Sc on Hf's site in HfI4 in C2/c (in the growth that favours it most) was studied in r²SCAN+rVV10 with HSE06 band edges (remark: further charges may be stable), where its formation energy E_f of the defect with charge +1 for a Fermi level at the top of the valence band equals 1.63 eV, its formation energy E_f of the defect with charge 0 for a Fermi level at the top of the valence band equals 1.38 eV and its formation energy E_f of the defect with charge -1 for a Fermi level at the top of the valence band equals 2.57 eV.
Within r²SCAN+rVV10, BaHCl3 in P21/c is found to have a per-atom electron population of the occupied Ba(5p) states of 6.0, an occupied Ba 5p band center relative to the valence band maximum of -10.43 eV, a per-atom electron population of the occupied H(1s) states of 0.5, an occupied H 1s band center relative to the valence band maximum of -5.22 eV, a per-atom electron population of the occupied Cl(3p) states of 5.6 and an occupied Cl 3p band center relative to the valence band maximum of -1.20 eV.
AlNi2In in P63/mmc was studied in OFR2, where its DOS within ~0.2 eV of E_F equals 0.439 states/eV per atom.
Mg2Ni3Sn3 in P63/mcm, No. 193 was studied in r²SCAN, where its shortest Ni–Sn bond length equals 2.54 Å and its shortest Mg–Ni bond length equals 2.77 Å.
Within r²SCAN+rVV10, Cs2LiVS4 in Fddd, No. 70 (T/K = 300) is found to have a median v_g (heat carriers, highest-κ direction) of 1.3 km s⁻¹ and a median lifetime of phonons carrying heat along the best-conducting direction of 1.8 ps.
Within PET-OMat-S (machine-learned potential), Cu4SnGeS2Te4 in Pmn21, No. 31 (superlattice period 2 + 2) is found to have a shear modulus (VRH average) of 20.10 GPa, a polycrystalline Young's modulus (Hill) of 53.47 GPa, a ν_H of 0.330, a longitudinal acoustic velocity (polycrystalline average) of 3.770 km s⁻¹, a shear sound speed (polycrystalline) of 1.897 km s⁻¹ and a Debye temperature (elastic) of 215.8 K.
Holes in the valence band of L21 Ru2TiGe was studied in HSE06 with spin–orbit coupling, where its max. power factor/τ (T = 300 K) equals 5.8 ×10¹⁰ W/(m K² s), its max. power factor/τ (T = 600 K) equals 16 ×10¹⁰ W/(m K² s) and its max. power factor/τ (T = 900 K) equals 28 ×10¹⁰ W/(m K² s).
Ba3Al2ThO8 in Pc, No. 7 was studied in r²SCAN, where its theoretical bandgap energy equals 4.95 eV.
Within r²SCAN, Sc6Mg5Tl in Cmmm, No. 65 is found to have a density of states at the Fermi level of 0.79 per eV per atom.
Within r²SCAN+rVV10, BeAl6O10 in P21/c is found to have a cell parameter a of 8.908 Å, a unit-cell edge length b of 13.795 Å, a unit-cell edge length c of 9.536 Å and a β of 90.03 °.
CuScZrS4 in Imma, No. 74 (T/K = 600) was studied in r²SCAN, where its κ_lat equals 2.5 W m-1 K-1, its κ_L (isotopically pure) equals 2.5 W m-1 K-1, its lattice thermal conductivity including grain-boundary scattering (100 nm grains) equals 1.7 W m-1 K-1, its lattice thermal diffusivity α_L equals 1.3 mm²/s, its isochoric heat capacity per unit volume equals 2.00 MJ/(m³ K) and its heat-capacity-weighted phonon–phonon linewidth in per cent of frequency equals 5.5.
Within r²SCAN, Mg2Ni5Si4 in Fmmm is found to have a plasma energy ħω_p of 4.25 eV, an rms band velocity at the Fermi level of 5.04 ×10⁵ m/s, a ρ_0 × λ of 15.3 ×10⁻¹⁶ Ω m², a lowest plasma frequency ω_p of 2.80 eV, a largest principal value of ω_p of 5.77 eV and a figure of merit ρλ along the optimal transport axis of 9.44 ×10⁻¹⁶ Ω m².
Within r²SCAN+rVV10, HgScTc2O8 in P-3m1, No. 164 is found to have a magnetization of 0.040 T and a degree of spin polarisation at the Fermi energy of 50 %.
Sc3MgN in Cm, No. 8 was studied in r²SCAN, where its stiffness coefficient c11 equals 136 GPa, its stiffness coefficient c12 equals 29.3 GPa, its stiffness coefficient c13 equals 27.8 GPa, its stiffness coefficient c22 equals 160 GPa, its stiffness coefficient c23 equals 55.2 GPa and its stiffness coefficient c33 equals 152 GPa.
BaNiF6(10-10) covered by Ba2HfS4(001) was studied in r²SCAN+rVV10, where its work of separation per unit area equals 0.769 J/m2, its smallest cross-interface atomic separation equals 2.48 Å and its interface dipole equals -2.75 eV.
An isolated sheet of BiOI was studied in HSE06@PBE, where its theoretical bandgap energy equals 2.30 eV.